{"compound": "RbCaMnCl6", "space_group": "#5", "method": "HSE", "max. abs. magnetic moment per Mn atom (within atomic spheres) [Bohr magnetons]": 3.75}
{"compound": "SrVTeO6", "space_group": "P312", "method": "HSE", "max. abs. magnetic moment per V atom (within atomic spheres) [Bohr magnetons]": 0.80}
{"compound": "Ba2YCoO5", "space_group": "#14", "method": "HSE", "max. abs. magnetic moment per Co atom (within atomic spheres) [Bohr magnetons]": 2.85, "max. abs. magnetic moment per O atom (within atomic spheres) [Bohr magnetons]": 0.22}
{"compound": "CeAmCl6", "space_group": "P-6", "method": "HSE", "max. abs. magnetic moment per Am atom (within atomic spheres) [Bohr magnetons]": 5.82, "max. abs. magnetic moment per Ce atom (within atomic spheres) [Bohr magnetons]": 0.99}
{"compound": "Ti2Se3", "space_group": "#163", "method": "HSE", "max. abs. magnetic moment per Ti atom (within atomic spheres) [Bohr magnetons]": 0.80}
{"compound": "Ba5AlIr2O11", "space_group": "#62", "method": "HSE", "max. abs. magnetic moment per Ir atom (within atomic spheres) [Bohr magnetons]": 0.59, "max. abs. magnetic moment per O atom (within atomic spheres) [Bohr magnetons]": 0.15}
{"compound": "Ac5Zr2O12", "space_group": "#12", "method": "HSE", "max. abs. magnetic moment per O atom (within atomic spheres) [Bohr magnetons]": 0.20}
{"compound": "CaCuGe2O6", "space_group": "#14", "method": "HSE", "max. abs. magnetic moment per Cu atom (within atomic spheres) [Bohr magnetons]": 0.76}
{"compound": "Cu3O2F2", "space_group": "#14", "method": "HSE", "max. abs. magnetic moment per Cu atom (within atomic spheres) [Bohr magnetons]": 0.75}
{"compound": "Sr7LaFe8O24", "space_group": "Pm-3m", "method": "HSE", "max. abs. magnetic moment per Fe atom (within atomic spheres) [Bohr magnetons]": 3.59}
{"compound": "Ba2W3O10", "space_group": "#12", "method": "HSE", "max. abs. magnetic moment per W atom (within atomic spheres) [Bohr magnetons]": 0.35}
{"compound": "C14H8CuN6O2", "space_group": "P-1", "method": "HSE", "max. abs. magnetic moment per Cu atom (within atomic spheres) [Bohr magnetons]": 0.65}
{"compound": "LiAc4PtO8", "space_group": "#65", "method": "HSE", "max. abs. magnetic moment per Pt atom (within atomic spheres) [Bohr magnetons]": 0.44}
{"compound": "Co5FeO12", "space_group": "C2/m", "method": "HSE", "max. abs. magnetic moment per Fe atom (within atomic spheres) [Bohr magnetons]": 2.83, "max. abs. magnetic moment per Co atom (within atomic spheres) [Bohr magnetons]": 1.06}
{"compound": "MgV3O(PO4)3", "space_group": "#4", "method": "HSE", "max. abs. magnetic moment per V atom (within atomic spheres) [Bohr magnetons]": 1.57}
{"compound": "Mn13Cr3O32", "space_group": "C2/m", "method": "HSE", "max. abs. magnetic moment per Mn atom (within atomic spheres) [Bohr magnetons]": 2.70, "max. abs. magnetic moment per Cr atom (within atomic spheres) [Bohr magnetons]": 1.77}